We ran Boltzmann equation in PET-MAD, on a structure that the potential relaxed and DFT didn't on copper indium selenide (CuInSe2) (I-42d) (temperature: 300) and found that its fractional contribution of the wave-like channel to κph at room temperature from the BTE using a machine-learning potential (MLP) is 2.37 %, its four-phonon scattering rate normalized to the total rate for heat-carrying phonons at room temperature (BTE with MLP force constants) is 20.6 %, its MFP below which phonons contribute 50% of κ_lat at room temperature (ML potential, BTE) is 192.3 nm, its lattice thermal conductivity κa at room temperature (Boltzmann transport, ML potential) is 6.10 W m⁻¹ K⁻¹, its lattice contribution to the thermal conductivity along b at room temperature (Boltzmann transport, ML interatomic potential) is 6.10 W m⁻¹ K⁻¹ and its lattice thermal conductivity along the c axis at room temperature (BTE, MLIP) is 6.05 W m⁻¹ K⁻¹. When it is measured, the thermal conductivity is 3.7 W/(m K) (298 K) and the thermal conductivity is 0.086 W/(cm K) (273 K).

We ran Boltzmann equation in PET-MAD, on a structure that the potential relaxed and DFT didn't on ZrSeS (P3m1) (temperature: 300) and found that its fractional contribution of the wave-like channel to κph at room temperature from the BTE using a machine-learning potential (MLP) is 0.99 %, its four-phonon scattering rate normalized to the total rate for heat-carrying phonons at room temperature (BTE with MLP force constants) is 7.6 %, its MFP below which phonons contribute 50% of κ_lat at room temperature (ML potential, BTE) is 44.9 nm, its lattice thermal conductivity κa at room temperature (Boltzmann transport, ML potential) is 10.44 W m⁻¹ K⁻¹, its lattice contribution to the thermal conductivity along b at room temperature (Boltzmann transport, ML interatomic potential) is 10.44 W m⁻¹ K⁻¹ and its lattice thermal conductivity along the c axis at room temperature (BTE, MLIP) is 0.89 W m⁻¹ K⁻¹.

We ran Boltzmann equation in PET-MAD, on a structure that the potential relaxed and DFT didn't on MgV2O6 (C2/m) (temperature: 300) and found that its fractional contribution of the wave-like channel to κph at room temperature from the BTE using a machine-learning potential (MLP) is 12.29 %, its four-phonon scattering rate normalized to the total rate for heat-carrying phonons at room temperature (BTE with MLP force constants) is 7.9 %, its MFP below which phonons contribute 50% of κ_lat at room temperature (ML potential, BTE) is 5.0 nm, its lattice thermal conductivity κa at room temperature (Boltzmann transport, ML potential) is 4.17 W m⁻¹ K⁻¹, its lattice contribution to the thermal conductivity along b at room temperature (Boltzmann transport, ML interatomic potential) is 6.24 W m⁻¹ K⁻¹ and its lattice thermal conductivity along the c axis at room temperature (BTE, MLIP) is 3.87 W m⁻¹ K⁻¹.

When zinc bromide (ZnBr2) (I-42d) (temperature: 300) is calculated with Boltzmann equation in PET-MAD, on a structure that the potential relaxed and DFT didn't, the fractional contribution of the wave-like channel to κph at room temperature from the BTE using a machine-learning potential (MLP) is 9.35 %, the four-phonon scattering rate normalized to the total rate for heat-carrying phonons at room temperature (BTE with MLP force constants) is 28.0 %, the MFP below which phonons contribute 50% of κ_lat at room temperature (ML potential, BTE) is 8.5 nm, the lattice thermal conductivity κa at room temperature (Boltzmann transport, ML potential) is 0.83 W m⁻¹ K⁻¹, the lattice contribution to the thermal conductivity along b at room temperature (Boltzmann transport, ML interatomic potential) is 0.83 W m⁻¹ K⁻¹ and the lattice thermal conductivity along the c axis at room temperature (BTE, MLIP) is 1.20 W m⁻¹ K⁻¹.

When ZnAl4P4S (Imm2) (temperature: 300, grain: 20) is calculated with Boltzmann equation in PET-MAD, on a structure that the potential relaxed and DFT didn't, the fractional contribution of the wave-like channel to κph at room temperature from the BTE using a machine-learning potential (MLP) is 1.00 %, the four-phonon scattering rate normalized to the total rate for heat-carrying phonons at room temperature (BTE with MLP force constants) is 9.3 %, the MFP below which phonons contribute 50% of κ_lat at room temperature (ML potential, BTE) is 56.7 nm, the lattice thermal conductivity κa at room temperature (Boltzmann transport, ML potential) is 19.18 W m⁻¹ K⁻¹, the lattice contribution to the thermal conductivity along b at room temperature (Boltzmann transport, ML interatomic potential) is 20.27 W m⁻¹ K⁻¹ and the lattice thermal conductivity along the c axis at room temperature (BTE, MLIP) is 8.69 W m⁻¹ K⁻¹.

We ran Boltzmann equation in PET-MAD, on a structure that the potential relaxed and DFT didn't on Ca2Mg2AlON3 (P63mc) (temperature: 300, grain: 20) and found that its fractional contribution of the wave-like channel to κph at room temperature from the BTE using a machine-learning potential (MLP) is 8.43 %, its four-phonon scattering rate normalized to the total rate for heat-carrying phonons at room temperature (BTE with MLP force constants) is 6.4 %, its MFP below which phonons contribute 50% of κ_lat at room temperature (ML potential, BTE) is 13.3 nm, its lattice thermal conductivity κa at room temperature (Boltzmann transport, ML potential) is 7.43 W m⁻¹ K⁻¹, its lattice contribution to the thermal conductivity along b at room temperature (Boltzmann transport, ML interatomic potential) is 7.43 W m⁻¹ K⁻¹ and its lattice thermal conductivity along the c axis at room temperature (BTE, MLIP) is 4.54 W m⁻¹ K⁻¹.

We ran Boltzmann equation in PET-MAD, on a structure that the potential relaxed and DFT didn't on CaCo2GeO6 (C2/m) (temperature: 300) and found that its fractional contribution of the wave-like channel to κph at room temperature from the BTE using a machine-learning potential (MLP) is 1.50 %, its four-phonon scattering rate normalized to the total rate for heat-carrying phonons at room temperature (BTE with MLP force constants) is 3.7 %, its MFP below which phonons contribute 50% of κ_lat at room temperature (ML potential, BTE) is 32.3 nm, its lattice thermal conductivity κa at room temperature (Boltzmann transport, ML potential) is 21.31 W m⁻¹ K⁻¹, its lattice contribution to the thermal conductivity along b at room temperature (Boltzmann transport, ML interatomic potential) is 19.93 W m⁻¹ K⁻¹ and its lattice thermal conductivity along the c axis at room temperature (BTE, MLIP) is 7.68 W m⁻¹ K⁻¹.

When B6As (R-3m) (temperature: 300) is calculated with Boltzmann equation in PET-MAD, on a structure that the potential relaxed and DFT didn't, the fractional contribution of the wave-like channel to κph at room temperature from the BTE using a machine-learning potential (MLP) is 0.00 %, the four-phonon scattering rate normalized to the total rate for heat-carrying phonons at room temperature (BTE with MLP force constants) is 2.0 %, the MFP below which phonons contribute 50% of κ_lat at room temperature (ML potential, BTE) is 380.4 nm, the lattice thermal conductivity κa at room temperature (Boltzmann transport, ML potential) is 118.98 W m⁻¹ K⁻¹, the lattice contribution to the thermal conductivity along b at room temperature (Boltzmann transport, ML interatomic potential) is 118.98 W m⁻¹ K⁻¹ and the lattice thermal conductivity along the c axis at room temperature (BTE, MLIP) is 103.68 W m⁻¹ K⁻¹. Measurements on it find a thermal conductivity of 1.2 W/(cm K) (rhombohedral).

When Al2SbTe (P-3m1) (temperature: 300) is calculated with Boltzmann equation in PET-MAD, on a structure that the potential relaxed and DFT didn't, the fractional contribution of the wave-like channel to κph at room temperature from the BTE using a machine-learning potential (MLP) is 0.00 %, the four-phonon scattering rate normalized to the total rate for heat-carrying phonons at room temperature (BTE with MLP force constants) is 11.0 %, the MFP below which phonons contribute 50% of κ_lat at room temperature (ML potential, BTE) is 132.4 nm, the lattice thermal conductivity κa at room temperature (Boltzmann transport, ML potential) is 24.31 W m⁻¹ K⁻¹, the lattice contribution to the thermal conductivity along b at room temperature (Boltzmann transport, ML interatomic potential) is 24.31 W m⁻¹ K⁻¹ and the lattice thermal conductivity along the c axis at room temperature (BTE, MLIP) is 0.99 W m⁻¹ K⁻¹.